First-principles data

Crystal	Symmetry	Theory	Result
Nb5N6	P63/mcm	DFT-PBEsol	cell volume 239.8 Å³; number of atoms in the cell 22
SnZnS₂	P3̄m1, No. 164	DFT-r2SCAN	volume of the unit cell 81.68 Å³; number of atoms in the cell 4